When Sc2HfSe4 in Cmmm is calculated with r²SCAN, the average volume per atom is 22.5 Å³/atom.
When the point defect F_i in amorphous hafnium-silicon-oxygen (16.7 at.% Hf, 16.7 at.% Si and 66.7 at.% O) is calculated with HSE (remark: this method missed its lab check; a learned potential made the glass; only 3 of 6 sites gave a value), the site-to-site standard deviation of the vertical transition level (0 → -1) relative to the valence band maximum is 0.11 eV.